First-principles data

Calculations on CuNbS$_{3}$ in Pnma with r2SCAN yield a minimum Cu–S interatomic distance of 2.26 Å and a minimum Nb–S interatomic distance of 2.29 Å.